* Sr$_2$LuSbO$_6$ (space group C2/m): DFT-PBEsol bulk elastic modulus 148 GPa
* YBi$_2$TaO$_7$ (space group Imma): DFT-r2SCAN bulk elastic modulus 155 GPa
* MnIr3Al2 (space group P-3m1): PET-OMat-S (machine-learned potential) bulk elastic modulus 222 GPa
* Sb4As2Te3 (space group P-3m1): r²SCAN+D4 bulk elastic modulus 39 GPa
* rock-salt NdSe (space group Fm$\bar{3}$m): r²SCAN+rVV10 bulk elastic modulus 83 GPa
* Al(OH)$_2$I·2H$_2$O (space group C2/c): r²SCAN+rVV10 bulk elastic modulus 24 GPa
* InF$_3$ (space group Pnma): DFT-r2SCAN bulk elastic modulus 18 GPa
* MgCd$_2$Ir$_2$Ag (space group I4mm): DFT-PBEsol bulk elastic modulus 138 GPa
* VCr$_2$AlB$_4$ (space group Pmmm): DFT-r2SCAN bulk elastic modulus 208 GPa
* ZrTiAs$_2$Te$_2$ (space group Pmmm): r²SCAN+rVV10 bulk elastic modulus 82 GPa
* HfO$_2$ (space group P4$_2$/nmc): DFT-r2SCAN bulk elastic modulus 201 GPa [measured: HfO2 (PbCl2 type, Pnma): bulk modulus 340 GPa]
* Ba$_2$CaMg$_3$ (space group P4/mmm): DFT-r2SCAN bulk elastic modulus 19 GPa
* Ni$_3$IrGe$_4$ (space group Pm): DFT-r2SCAN bulk elastic modulus 160 GPa
* Li$_4$B$_2$O$_5$ (space group C2/c): r²SCAN+rVV10 bulk elastic modulus 76 GPa
* KLiBa2B12Se2 (space group Imm2): DFT-r2SCAN bulk elastic modulus 70 GPa
* Ag$_4$ZnPd$_3$O$_8$ (space group C2/m): DFT-r2SCAN bulk elastic modulus 134 GPa